Calculated properties

lanthanum yttrium oxide (La2Y2O) (space group P4/mmm) was studied in r²SCAN+rVV10, where its Fermi-level density of states equals 0.72 per eV per atom.